First-principles data

crystal	symmetry	method	result
Ca1 La1 O4 Sr2	P2/m, #10	r²SCAN	mean Bader effective charge Q_B of Sr 1.42 e; mean Bader effective charge Q_B of Ca 1.49 e; mean Bader effective charge Q_B of La 1.75 e; mean Bader effective charge Q_B of O -1.52 e
In2 Mg2 S1 Se4	P-3m1, #164	r2SCAN+rVV10	mean Bader effective charge Q_B of Mg 1.69 e; mean Bader effective charge Q_B of In 1.12 e; mean Bader effective charge Q_B of Se -0.99 e; mean Bader effective charge Q_B of S -1.67 e
Fr6 Se1 Te2	Immm, #71	r2SCAN+rVV10	mean Bader effective charge Q_B of Fr 0.73 e; mean Bader effective charge Q_B of Te -1.45 e; mean Bader effective charge Q_B of Se -1.48 e
AgCuCrF6	C2/c	r2SCAN+U	mean Bader effective charge Q_B of Ag 0.86 e; mean Bader effective charge Q_B of Cu 1.44 e; mean Bader effective charge Q_B of Cr 2.05 e; mean Bader effective charge Q_B of F -0.72 e